Ba2P2TeO9 in P-1, v_O, site multiplicity 2, Wyckoff letter i, coordinates 0.47, 0.7, 0.81
functional: r2SCAN with HSE06 band edges
remark: further charges may be stable
zero phonon line (hole capture at charge 0): 2.59 eV
classical barrier to nonradiative capture (hole capture at charge 0): 0.03 eV

InGa2As3 in Cc, As_i
functional: r2SCAN+rVV10 with HSE06 band edges
zero phonon line (hole capture at charge 0): 0.66 eV
relaxation energy (hole capture at charge 0): 0.49 eV
mean phonon energy (hole capture at charge 0): 11 meV
lower bound on the Huang Rhys factor (hole capture at charge 0): 44.3
classical barrier to nonradiative capture (hole capture at charge 0): 0.02 eV

Zn2SnSiAs4 in I-4, P on Si's site
functional: r2SCAN with HSE06 band edges
zero phonon line (hole capture at charge 0): 1.12 eV
relaxation energy (hole capture at charge 0): 0.17 eV
mean phonon energy (hole capture at charge 0): 23 meV
lower bound on the Huang Rhys factor (hole capture at charge 0): 7.5
classical barrier to nonradiative capture (hole capture at charge 0): 1.29 eV
emission peak if radiative (hole capture at charge 0): 0.94 eV

C10H6N2O4 in P-1, N vacancy, site 2i at 0.42 0.03 0.19
functional: r2SCAN+rVV10 with HSE06 band edges
zero phonon line (hole capture at charge -1): 2.35 eV
relaxation energy (hole capture at charge -1): 0.39 eV
mean phonon energy (hole capture at charge -1): 98 meV
classical barrier to nonradiative capture (hole capture at charge -1): 2.46 eV
emission peak if radiative (hole capture at charge -1): 1.96 eV
emission width at 300 K (hole capture at charge -1): 0.47 eV

h-BN in P63/mmc, interstitial As
functional: r2SCAN+rVV10 with HSE06 band edges
zero phonon line (hole capture at charge -1): 3.21 eV
relaxation energy (hole capture at charge -1): 0.69 eV
mean phonon energy (hole capture at charge -1): 95 meV
lower bound on the Huang Rhys factor (hole capture at charge -1): 7.2
classical barrier to nonradiative capture (hole capture at charge -1): 2.31 eV
emission peak if radiative (hole capture at charge -1): 2.52 eV

Na3DyCl6 in P21/c, Mg_Dy
functional: r2SCAN+rVV10 with HSE06 band edges
zero phonon line (electron capture at charge 0): 4.80 eV
relaxation energy (electron capture at charge 0): 1.93 eV
mean phonon energy (electron capture at charge 0): 28 meV
lower bound on the Huang Rhys factor (electron capture at charge 0): 69.7
classical barrier to nonradiative capture (electron capture at charge 0): 1.07 eV
emission peak if radiative (electron capture at charge 0): 2.87 eV

InAl3P4 in P-43m, v_P
functional: DD-RSH-CAM
zero phonon line (hole capture at charge 0): 1.78 eV
relaxation energy (hole capture at charge 0): 0.42 eV
mean phonon energy (hole capture at charge 0): 28 meV
lower bound on the Huang Rhys factor (hole capture at charge 0): 15.0
classical barrier to nonradiative capture (hole capture at charge 0): 1.11 eV
emission peak if radiative (hole capture at charge 0): 1.36 eV

Rb2GeS3 in C2/m, v_S, site multiplicity 4, Wyckoff letter i, coordinates 0.39, 0, 0.59
functional: r2SCAN+rVV10 with HSE06 band edges
remark: further charges may be stable
zero phonon line (electron capture at charge +1): 2.41 eV
relaxation energy (electron capture at charge +1): 1.02 eV
mean phonon energy (electron capture at charge +1): 33 meV
lower bound on the Huang Rhys factor (electron capture at charge +1): 31.2
classical barrier to nonradiative capture (electron capture at charge +1): 0.48 eV
emission peak if radiative (electron capture at charge +1): 1.40 eV

Rb2YScTe4 in P2/m, v_Te, Wyckoff position 2n (0.28, 0.5, 0.31)
functional: r2SCAN+rVV10 with HSE06 band edges
remark: further charges may be stable
zero phonon line (hole capture at charge +1): 0.99 eV
relaxation energy (hole capture at charge +1): 0.29 eV
mean phonon energy (hole capture at charge +1): 17 meV
lower bound on the Huang Rhys factor (hole capture at charge +1): 16.8
classical barrier to nonradiative capture (hole capture at charge +1): 0.42 eV
emission peak if radiative (hole capture at charge +1): 0.70 eV

BaSi2O5 in C2/c, K on Ba's site, site 8f at 0.16 0.45 0.44
functional: r2SCAN with HSE06 band edges
remark: further charges may be stable
zero phonon line (electron capture at charge 0): 4.78 eV
relaxation energy (electron capture at charge 0): 1.47 eV
mean phonon energy (electron capture at charge 0): 80 meV
classical barrier to nonradiative capture (electron capture at charge 0): 1.88 eV
emission peak if radiative (electron capture at charge 0): 3.32 eV
emission width at 300 K (electron capture at charge 0): 0.84 eV

hexagonal rubidium magnesium fluoride in P63/mmc, Cl_F, 6h site at (0.52, 0.04, 0.25)
functional: r2SCAN with HSE06 band edges
zero phonon line (electron capture at charge +1): 7.76 eV
relaxation energy (electron capture at charge +1): 1.53 eV
mean phonon energy (electron capture at charge +1): 45 meV
lower bound on the Huang Rhys factor (electron capture at charge +1): 34.0
classical barrier to nonradiative capture (electron capture at charge +1): 6.33 eV
emission peak if radiative (electron capture at charge +1): 6.23 eV

SrTiO3 (STO) in Imma, Ni_Ti
functional: r2SCAN with HSE06 band edges
remark: further charges may be stable; By its imaginary polar vibration the perfect crystal would distort at 0 K, and these numbers are for the undistorted form
zero phonon line (electron capture at charge 0): 1.90 eV
relaxation energy (electron capture at charge 0): 0.94 eV
mean phonon energy (electron capture at charge 0): 77 meV
lower bound on the Huang Rhys factor (electron capture at charge 0): 12.1
emission peak if radiative (electron capture at charge 0): 0.97 eV

chalcopyrite zinc tin phosphide in I-42d, H_i
functional: r2SCAN with HSE06 band edges
zero phonon line (electron capture at charge 0): 0.92 eV
relaxation energy (electron capture at charge 0): 0.40 eV
mean phonon energy (electron capture at charge 0): 83 meV
classical barrier to nonradiative capture (electron capture at charge 0): 0.17 eV
emission peak if radiative (electron capture at charge 0): 0.52 eV
emission width at 300 K (electron capture at charge 0): 0.44 eV

MgCd4Te5 in I-4m2, Te_i
functional: r2SCAN+rVV10 with HSE06 band edges
zero phonon line (electron capture at charge +1): 1.41 eV
relaxation energy (electron capture at charge +1): 0.22 eV
emission peak if radiative (electron capture at charge +1): 1.19 eV
emission width at 300 K (electron capture at charge +1): 0.26 eV

OsTe2 in Pnnm, Br on Te's site
functional: r2SCAN with HSE06 band edges
zero phonon line (hole capture at charge 0): 0.66 eV
relaxation energy (hole capture at charge 0): 0.16 eV
mean phonon energy (hole capture at charge 0): 19 meV
lower bound on the Huang Rhys factor (hole capture at charge 0): 8.5
classical barrier to nonradiative capture (hole capture at charge 0): 0.38 eV
emission peak if radiative (hole capture at charge 0): 0.50 eV

LuBiO3 in C2/c, O_i
functional: r2SCAN with HSE06 band edges
zero phonon line (electron capture at charge 0): 2.08 eV
classical barrier to nonradiative capture (electron capture at charge 0): 0.02 eV

BaCl2·H2O in Pnma, interstitial Cl
functional: r2SCAN with HSE06 band edges
zero phonon line (electron capture at charge 0): 4.95 eV
relaxation energy (electron capture at charge 0): 2.55 eV
emission peak if radiative (electron capture at charge 0): 2.40 eV
emission width at 300 K (electron capture at charge 0): 0.90 eV

Be2SnSiAs4 in I-4, Cr_Sn
functional: r2SCAN with HSE06 band edges
zero phonon line (hole capture at charge -1): 0.69 eV
relaxation energy (hole capture at charge -1): 0.14 eV
mean phonon energy (hole capture at charge -1): 31 meV
lower bound on the Huang Rhys factor (hole capture at charge -1): 4.5
classical barrier to nonradiative capture (hole capture at charge -1): 0.54 eV
emission peak if radiative (hole capture at charge -1): 0.55 eV

BaSbO(BO3) in Pnma, v_O, direct coordinates 0.41 0.25 0.58, Wyckoff symbol 4c
functional: r2SCAN with HSE06 band edges
remark: further charges may be stable
zero phonon line (electron capture at charge +1): 2.54 eV
relaxation energy (electron capture at charge +1): 0.97 eV
mean phonon energy (electron capture at charge +1): 62 meV
lower bound on the Huang Rhys factor (electron capture at charge +1): 15.8
classical barrier to nonradiative capture (electron capture at charge +1): 0.63 eV
emission peak if radiative (electron capture at charge +1): 1.57 eV

BaMo4O8(PO4)2 in I-42m, F_O, site multiplicity 8, Wyckoff letter i, coordinates 0.14, 0.14, 0.22
functional: r2SCAN with HSE06 band edges
remark: further charges may be stable
zero phonon line (electron capture at charge +1): 1.96 eV
relaxation energy (electron capture at charge +1): 0.75 eV
mean phonon energy (electron capture at charge +1): 83 meV
lower bound on the Huang Rhys factor (electron capture at charge +1): 9.0
classical barrier to nonradiative capture (electron capture at charge +1): 0.49 eV
emission peak if radiative (electron capture at charge +1): 1.21 eV

2H-tungsten diselenide, v_Se
functional: DD-RSH-CAM
zero phonon line (hole capture at charge -1): 1.19 eV
relaxation energy (hole capture at charge -1): 0.12 eV
mean phonon energy (hole capture at charge -1): 17 meV
lower bound on the Huang Rhys factor (hole capture at charge -1): 7.0
classical barrier to nonradiative capture (hole capture at charge -1): 2.37 eV
emission peak if radiative (hole capture at charge -1): 1.07 eV

Sr2CrN3 in P-1, O_N, site multiplicity 2, Wyckoff letter i, coordinates 0.4, 0.84, 0.91
functional: r2SCAN with HSE06 band edges
remark: further charges may be stable
zero phonon line (hole capture at charge 0): 1.05 eV
relaxation energy (hole capture at charge 0): 0.44 eV
mean phonon energy (hole capture at charge 0): 73 meV
lower bound on the Huang Rhys factor (hole capture at charge 0): 6.0
classical barrier to nonradiative capture (hole capture at charge 0): 0.21 eV
emission peak if radiative (hole capture at charge 0): 0.61 eV

ZrOS in P213, F on O's site
functional: r2SCAN with HSE06 band edges
remark: further charges may be stable
zero phonon line (hole capture at charge 0): 3.26 eV

ZnInGaO4 (indium gallium zinc oxide) in R3m, vanadium on the Ga site
functional: r2SCAN with HSE06 band edges
zero phonon line (hole capture at charge +1): 1.70 eV
relaxation energy (hole capture at charge +1): 0.77 eV
mean phonon energy (hole capture at charge +1): 76 meV
lower bound on the Huang Rhys factor (hole capture at charge +1): 10.2
classical barrier to nonradiative capture (hole capture at charge +1): 0.28 eV
emission peak if radiative (hole capture at charge +1): 0.93 eV